Ag2Cu3 (R-3m) was studied in PET-OMat-S (machine-learned potential), where its unit cell volume (hexagonal axes, 15 atoms) equals 215.9 Å³ and its volume per atom equals 14.39 Å³.